DFT results

When Li8HfO6 (R-3, rhombohedral) is calculated with MACE-MPA-0 (machine-learned potential), the volume of the conventional unit cell (hexagonal axes) is 409.6 Å³, the number of atoms in the cell is 45 and the volume per atom is 9.102 Å³.